Computed values

With r²SCAN, we obtain for BaCaAg2In2 (space group #164) a plasma frequency of 3.50 eV, an RMS Fermi velocity of 3.92 ×10⁵ m/s, a ρ·λ of 18.1 ×10⁻¹⁶ Ω m², a minimum plasma frequency of 1.91 eV, a max. plasma freq. of 4.07 eV and a ρ0λ along the best axis of 14.2 ×10⁻¹⁶ Ω m².
Calculations on Sr2SI2 (space group R-3m) with r²SCAN+rVV10 yield an energy separation between the two highest valence bands of 0.00 eV.
With HSE06, we obtain for EuSnTeO6 (space group #149) a calculated E_gap of 0.20 eV.
With HSE06, we obtain for SrAuSb (space group #187) a wavenumber of the lowest-lying optical phonon at the Brillouin zone centre (negative if imaginary) of 35.25 cm-1.
With HSE06+SOC, we obtain for BaYCuSe3 (space group Cmcm) an a-axis Seebeck coefficient αa (undoped, T = 900 K) of -390 uV/K, an intrinsic Sbb(900 K) of -309 uV/K and an intrinsic Seebeck coefficient along the c axis at 900 K of 74 uV/K.
Calculations on Zn4SeSPo2 (space group #82) (uniaxial strain ∥ [110]: +3%) with HSE06 yield a wavenumber of the lowest-lying optical phonon at the Brillouin zone centre (negative if imaginary) of 52.87 cm-1.
Calculations on α-ZrNBr with r²SCAN+rVV10 yield a distance to the convex hull of 43 meV atom⁻¹, an atomisation energy per atom of 5.99 eV atom⁻¹ and a density ρ of 4.77 g/cc.
Calculations on CaPt2ZnSn (space group P4/nmm) with r²SCAN+D3(BJ) yield an average volume per atom of 19.8 Å3/atom.